## SrZn2Pd3 in P6/mmm
r²SCAN+SOC results
unit-cell volume: 109.4 Å³
number of formula units Z: 1

## LaNi2In2 in C2/m
DFT (r2SCAN) results
unit-cell volume (10 atoms): 205.5 Å³
volume per atom: 20.55 Å³

## tetragonal Ca1 Cu2 O4 in I4<sub>1</sub>/a
DFT-PBE results
unit-cell volume (28 atoms): 318.4 Å³
volume per atom: 11.37 Å³

## rhombohedral cobalt metastannate in R3c
r²SCAN+U results
unit-cell volume (hexagonal axes): 338.4 Å³
number of atoms in the cell: 30

## hexagonal thorium monosilicide in P6<sub>3</sub>/mmc
DFT (r2SCAN) results
unit-cell volume: 135.5 Å³
number of atoms in the cell: 4

## tetragonal Fe3 Ni2 in I4/mmm
DFT-PBEsol results
unit-cell volume (Z = 2): 108.6 Å³

## rhombohedral Ga3 O6 Sc1 in R3
DFT (LDA) results
unit-cell volume (hexagonal axes): 297.5 Å³
number of formula units Z: 3

## BaEu3H4Cl4 in I4mm
hybrid DFT (HSE06) results
unit-cell volume (24 atoms): 487.9 Å³
volume per atom: 20.33 Å³

## Ca4Cu3Zn in Pmm2
AM05 results
unit-cell volume: 186.5 Å³
number of formula units Z: 1

## Ag4In3 in I4/mmm
DFT-PBEsol results
unit-cell volume (Z = 2): 271.4 Å³

## tetragonal Pt1 Ta8 in I4/mmm
r²SCAN+D3(BJ)-ATM results
unit-cell volume (Z = 2): 314.6 Å³

## rhombohedral Sb1 Sc1 Se1 Te2 in R3m
DFT (LDA) results
unit-cell volume (hexagonal axes): 411.0 Å³
number of atoms in the cell: 15

## rhombohedral Ba8 I4 P1 Sb3 in R-3m
r²SCAN+rVV10 results
unit-cell volume (hexagonal axes): 2109 Å³
number of formula units Z: 3

## rhombohedral Bi2 Lu1 Zr1 in R-3m
DFT (r2SCAN) results
unit-cell volume (hexagonal axes): 338.3 Å³
number of atoms in the cell: 12

## wurtzite indium(III) nitride
DFT-PBE results
unit-cell volume (Z = 2): 64.37 Å³

## orthorhombic La3 Si5 Y2 in Amm2
DFT (r2SCAN) results
unit-cell volume: 1949 Å³
number of atoms in the cell: 80
volume per atom: 24.36 Å³